Calculated properties

Ti6WFe5 (space group Immm) by r²SCAN + spin-orbit coupling => spin magnetisation 0.22 T
Ti2Co3Si (space group P63/mmc) by r²SCAN + spin-orbit coupling => spin magnetisation 0.05 T